First-principles data

## NbVNi2B2 (Pmn21)
r2SCAN meta-GGA results
unit cell volume (Z = 2): 122.4 Å³